Calculated properties

## orthorhombic Zr$_{2}$PtN (#63)
r2SCAN results
mean Bader charge on zirconium atoms: 1.71 e
mean Bader charge on platinum atoms: -1.46 e
mean Bader charge on nitrogen atoms: -1.96 e

## monoclinic Pa$_{2}$Np$_{2}$S$_{7}$ (#8)
r2SCAN results
mean Bader charge on protactinium atoms: 2.24 e
mean Bader charge on neptunium atoms: 1.85 e
mean Bader charge on sulfur atoms: -1.17 e

## orthorhombic SrCuScTeSe$_{2}$ (#63)
r²SCAN+rVV10 results
mean Bader charge on strontium atoms: 1.50 e
mean Bader charge on copper atoms: 0.20 e
mean Bader charge on scandium atoms: 1.77 e
mean Bader charge on tellurium atoms: -1.04 e
mean Bader charge on selenium atoms: -1.21 e

## monoclinic Sc$_{5}$Ni (#12)
r2SCAN results
mean Bader charge on nickel atoms: -2.58 e

## cubic MnRhZn$_{2}$ (#225)
r2SCAN results
mean Bader charge on manganese atoms: 0.65 e
mean Bader charge on rhodium atoms: -0.91 e
mean Bader charge on zinc atoms: 0.13 e

## monoclinic Na$_{3}$Bi$_{2}$NpTe$_{6}$ (#12)
r²SCAN+rVV10 results
mean Bader charge on sodium atoms: 0.85 e
mean Bader charge on bismuth atoms: 0.89 e
mean Bader charge on neptunium atoms: 1.68 e
mean Bader charge on tellurium atoms: -1.00 e

## rhombohedral TaVF$_{6}$ (#166)
r²SCAN+U results
mean Bader charge on tantalum atoms: 2.82 e
mean Bader charge on vanadium atoms: 1.70 e
mean Bader charge on fluorine atoms: -0.75 e

## monoclinic Cs$_{2}$Pa$_{3}$IrO$_{12}$ (#12)
r2SCAN results
mean Bader charge on cesium atoms: 0.92 e
mean Bader charge on protactinium atoms: 3.00 e
mean Bader charge on iridium atoms: 2.54 e
mean Bader charge on oxygen atoms: -1.11 e

## GaVO2 (C2/m)
r²SCAN+U results
mean Bader charge on gallium atoms: 0.67 e
mean Bader charge on vanadium atoms: 1.92 e
mean Bader charge on oxygen atoms: -1.29 e

## triclinic Na$_{7}$Fe$_{3}$O$_{8}$ (#2)
r²SCAN+U results
mean Bader charge on sodium atoms: 0.86 e
mean Bader charge on iron atoms: 1.71 e
mean Bader charge on oxygen atoms: -1.40 e

## monoclinic MgNiP$_{2}$O$_{7}$ (#5)
r²SCAN+U results
mean Bader charge on magnesium atoms: 1.79 e
mean Bader charge on nickel atoms: 1.44 e
mean Bader charge on phosphorus atoms: 3.91 e
mean Bader charge on oxygen atoms: -1.58 e

## Mg2In3Sn4 (C2/m)
r2SCAN results
mean Bader charge on magnesium atoms: 1.48 e
mean Bader charge on indium atoms: 0.12 e
mean Bader charge on tin atoms: -0.83 e